Simulation summary

MgCo4Ga11 in #10; r2SCAN meta-GGA; DOS(EF): 0.31 per eV per atom